Simulation summary

Tl2CaC2O6 (P-6m2, no. 187) was studied in DFT-HSE06, where its calculated band gap equals 3.45 eV. ordered In0.5Ga1.5O3 (R3, no. 146) (+3% biaxial strain in the (0001) plane, other dimensions held) was studied in GFN1-xTB (tight binding), where its E_strained − E_unstrained equals 18.12 meV/atom and its average in-plane stress (tensile positive) equals 8.075 GPa.